Compound	Symmetry	Functional	Result
SrCuAlSi2S7	P31	r2SCAN	misfit strain for the best simple symmetry-preserving match to GaAs(111) 2.2 %
antifluorite lithium telluride	-	HSE06	high-frequency dielectric constant ε∞ 4.62; refractive index 2.15; double refraction 0.000; optical reflectivity at photon energies below Eg 0.133; electronic polarizability αe 9.01 Å³ per formula unit